Calculations on CuAuF6 (copper gold fluoride) [P21/c, no. 14] (at 300 K) with r2SCAN yield a median free path (heat carriers) of 16 nm, a median speed (heat carriers) of 2.4 km/s and a median lifetime (heat carriers) of 6.4 ps.
Calculations on PrBi2O4I [P4/mmm, no. 123] (at 600 K) with r2SCAN yield a median free path (heat carriers) of 6.2 nm, a median speed (heat carriers) of 2.0 km/s and a median lifetime (heat carriers) of 4.0 ps.